Compound	Symmetry	Case	Method	Result
lanthanum phosphate (LaPO4)	Cmcm	600 K	r2SCAN	frequency below which phonons contribute 50% of κL 67 cm^-1; frequency below which phonons contribute 90% of κL 194 cm^-1
In6Se7	P21/m	As on Se's site, site 2e at 0.24 0.25 0.23	r2SCAN+rVV10 with HSE06 band edges	(0/−1) acceptor level above the valence band 0.00 eV; (0/−1) acceptor level below the conduction band 0.30 eV
ZrPtPdZn	Imm2	-	r2SCAN	lowest Γ-point phonon frequency excluding acoustic modes (imaginary reported as negative) 85.60 cm^-1
Sc4Rh2CuGa	R-3m	-	r2SCAN	Sc 3d orbital occupancy per atom 1.8; centre of gravity of the occupied Sc 3d states with respect to the Fermi energy -2.23 eV; Rh 4d orbital occupancy per atom 8.4; centre of gravity of the occupied Rh 4d states with respect to the Fermi energy -2.74 eV; Cu 3d orbital occupancy per atom 9.7; centre of gravity of the occupied Cu 3d states with respect to the Fermi energy -3.37 eV